Compound  Space group  Method  Wavelength (dip in reflectance) [nm]  Reflectance (dip in reflectance) [%]
Ag₂RhMg₆  P3̄m1  r2SCAN  740  63
Hf2BTe  R-3m  r2SCAN  550  35
Co₉FeNb₂  P4/mmm  r2SCAN  390  61
IrRh₄Mn  Cmmm  r2SCAN  430  71
ZnPtMgSc  F4̄3m  r2SCAN  420  34
Sr2AuN  Cmcm  r2SCAN  440  31
Mg4Pt2Ag3  C2/m  r2SCAN  410  50
CaMg2Ga4  C2/c  r2SCAN  490  57
Bi₂Zr  C2/m  r²SCAN+rVV10  610  49
SnIn₃Pt₂Ca₂  Cm  r2SCAN  520  48
Tl₂Po₅  C2/m  r²SCAN+rVV10  390  50
L21 SnPd₂Tm  -  r2SCAN  430  24